DFT results

Sb8Se9S3 (P-1) | r2SCAN+rVV10 | highest lattice vibrational frequency 320 cm^-1 | frequency of the highest longitudinal optical (LO) mode at the Γ point 320 cm^-1 | phonon band center 129 cm^-1 | TD derived from the average phonon frequency 248 K | width of the largest phonon bandgap 28 cm^-1 | zero-point vibrational energy 24.0 meV atom⁻¹
monoclinic Pd2Cr3 (C2/m) | DFT (r2SCAN) | cohesive energy of the solid 3.76 eV atom⁻¹ | ρ_calc 8.48 g/cm³
orthorhombic NiZnPbO4 (Imma) | hybrid DFT (HSE06) | largest sphere-integrated Ni moment magnitude 1.71 μ_B
monoclinic GaZn4Sr2 (P21/m) | DFT (r2SCAN) | distance between the nearest zinc and gallium atoms 2.55 Å | nearest-neighbour spacing d(Zn–Zn) 2.56 Å | distance between the nearest strontium and zinc atoms 3.12 Å
hcp technetium | BLYP | rigidity modulus μ of the isotropic aggregate 119 GPa | isotropic Young's modulus 309 GPa | effective isotropic Poisson ratio 0.305 | C11 430 GPa | C12 191 GPa | C13 164 GPa [measured: shear modulus = 123 GPa (hcp, polycrystal, 298 K), Young's modulus = 322 GPa (hcp), Poisson's ratio = 0.316 (hcp, polycrystal, 78 K)]
c-indium oxide, Mn-for-In substitution (Mn_In) | the study of a defect (r2SCAN, along one configuration coordinate) | FWHM of the defect emission band at room temperature 0.59 eV | defect Huang-Rhys factor S 21.0
Zr3Cu3O (Fd-3m) | DFT (r2SCAN) | zirconium electric field gradient (Vzz) -4.82 ×10²¹ V/m² | asymmetry parameter η of the Zr EFG tensor 0.04 | Zr NQCC (absolute value) 20.5 MHz | frequency of the uppermost Zr NQR line 6.15 MHz | oxygen electric field gradient (Vzz) -1.81 ×10²¹ V/m² | asymmetry parameter η of the O EFG tensor 0.00
triclinic NbCuO3F (P-1) | DFT (r2SCAN) | mean onsite force constant of the copper atoms 218 N/m | mean onsite force constant of the niobium atoms 583 N/m | mean onsite force constant of the oxygen atoms 249 N/m | mean onsite force constant of the fluorine atoms 110 N/m
rhombohedral yttrium carbodiimide (R-3c) | a calculation of effective masses (r2SCAN on HSE06's structure, without spin-orbit coupling) | conduction-band density of states effective mass 5.02 m_e | valence-band DOS effective mass 12.84 m_e | mean hole effective mass mh* 2.99 m_e | closest approach in energy of the next band to the lowest conduction band in the vicinity of the CBM 0.00 eV | electron effective mass in the lightest direction 1.06 m_e | maximum directional electron effective mass 2.33 m_e
monoclinic CoBa2Si2O7 (C2/c) | r2SCAN+U | one-dimensional rms displacement of Ba atoms at 298 K 0.089 Å | one-dimensional rms displacement of Co atoms at 298 K 0.086 Å | one-dimensional rms displacement of Si atoms at 298 K 0.077 Å | one-dimensional rms displacement of O atoms at 298 K 0.100 Å
tetragonal InZnLiF6 (P42nm) | DFT (r2SCAN) | basal-plane hole effective mass 2.4 m_e
rhombohedral Al4CuAg2 (R3m), -1% biaxial strain in the (0001) plane | hybrid DFT (HSE06) | calculated Eg 0.00 eV